Computed values

Calculations on MgBeF4 in P3121 with r2SCAN+rVV10 yield a theoretical VBM–CBM gap of 8.0 eV.
With r2SCAN with HSE06 band edges, we obtain for oxygen substituting for nitrogen in SrMg3TiN4 in I41/a (Wyckoff site 16f, x = 0.08, y = 0.08, z = 0.94, optimal growth conditions for forming this defect) (remark: further charges may be stable) a formation energy in the +1 charge state with the Fermi level at the valence band maximum of -1.74 eV and a formation energy in the -1 charge state with the Fermi level at the valence band maximum of 4.86 eV.
Calculations on a (111)-oriented Tl3In2O5(OH)5 surface in Pmn21 with r2SCAN+rVV10 (remark: may be polar) yield a surface formation energy of 1.2 J/m2.
Calculations on yttrium substituting for barium in Ba2LuTaO6 in Fm-3m (1-in-8 replacement) with SevenNet-0 (machine-learned potential) yield a ΔE_sub of 0.5 eV.